First-principles data

| Compound | Symmetry | Case | Theory | Remark | Peak τ-scaled power factor σS²/τ at 300 K [×10¹⁰ W/(m K² s)] | Peak τ-scaled power factor σS²/τ at 600 K [×10¹⁰ W/(m K² s)] | Peak τ-scaled power factor σS²/τ at 900 K [×10¹⁰ W/(m K² s)] |
|---|---|---|---|---|---|---|---|
| TeO3 | Pnma | electrons | r2SCAN with spin–orbit coupling | - | 3.2 | 8.9 | 16 |
| BaZn₂P₂ | I4/mmm | p-type conduction | r2SCAN with spin–orbit coupling | The undoped crystal's own electrons and holes change the coefficient by 10 μV/K or more up to 10¹⁸ per cm³ at 300 K, up to 10¹⁹ at 600 K and up to 10²⁰ at 900 K, and the second set's often at heavier doping and lower temperature too. Those values, of which some even have their sign reversed, hang on the gap, and on giving electrons and holes the same relaxation time. r2SCAN usually makes a gap too narrow. HSE06 gives these bands a gap of 0.53 eV | 8.9 | 35 | 67 |